Simulation summary

- K$_2$TlInI$_4$ (No. 69): DFT-r2SCAN unit-cell volume 3135 Å³, number of formula units Z 8
- BeO (No. 216): PET-MAD-S 1.6 (machine-learned potential) unit-cell volume 54.62 Å³, number of formula units Z 4
- Pt$_2$Al$_3$ (No. 164): LAK unit-cell volume 80.80 Å³, number of formula units Z 1, volume per atom 16.16 Å³
- CrS (No. 129): r²SCANh unit-cell volume 81.56 Å³, number of formula units Z 2
- corundum-type Ti2O3 (R-3c): DFT-HSE06 unit-cell volume (hexagonal axes, Z = 6) 309.3 Å³
- ZrTiCu$_2$ (No. 225): DFT-r2SCAN unit-cell volume 255.4 Å³, number of formula units Z 4
- WOCl$_4$ (No. 79): revPBE unit-cell volume 618.8 Å³, number of formula units Z 2
- HgAl$_2$SiAs$_4$ (No. 82): r²SCAN+rVV10 unit-cell volume (16 atoms) 370.9 Å³
- Ag (No. 12): r²SCAN+rVV10 unit-cell volume (108 atoms) 1986 Å³
- Cr4N3 (I4/mmm): PET-OMat-S (machine-learned potential) unit-cell volume (14 atoms) 128.4 Å³
- V$_5$F$_{12}$ (No. 2): r²SCAN+rVV10 unit-cell volume 207.7 Å³, number of atoms in the cell 17, volume per atom 12.22 Å³
- ReNiZn4Cd2 (P4/mmm): MACE-MPA-0 (machine-learned potential) unit-cell volume 121.8 Å³, number of formula units Z 1
- SrNb$_2$O$_6$ (No. 12): DFT-PBEsol unit-cell volume 261.7 Å³, number of atoms in the cell 18
- In$_2$Bi (No. 225): vdW-DF-cx unit-cell volume 415.2 Å³, number of atoms in the cell 12, volume per atom 34.60 Å³
- Mn$_2$Co$_4$GaSi (No. 123): DFT-r2SCAN unit-cell volume 89.04 Å³, number of formula units Z 1
- W$_2$NiRh$_2$Ir$_3$ (No. 38): DFT-r2SCAN unit-cell volume 222.9 Å³, number of atoms in the cell 16
- gray antimony (Sb): DFT-r2SCAN unit-cell volume (hexagonal axes) 189.0 Å³, number of atoms in the cell 6
- Bi$_2$Te$_3$ (No. 166): HSE06+D3 unit-cell volume (hexagonal axes, 15 atoms) 485.9 Å³
- low cristobalite (SiO$_2$): rigid-ion Morse (force field) unit-cell volume 159.3 Å³, number of formula units Z 4
- Pb3CdO4Br2 (I-4m2): r²SCAN+rVV10 unit-cell volume (Z = 2) 428.0 Å³
- SmFeO$_3$ (No. 62): SevenNet-0 (machine-learned potential) unit-cell volume (Z = 4) 241.7 Å³
- Sr$_6$RhGa$_2$ (No. 189): DFT-r2SCAN unit-cell volume 307.3 Å³, number of formula units Z 1
- BiCu15MgZn8Ge7S32 (P-4): DFT-r2SCAN unit-cell volume (Z = 1) 1219 Å³
- HgGa2Te2Se2 (P1): DFT-r2SCAN unit-cell volume (Z = 1) 206.4 Å³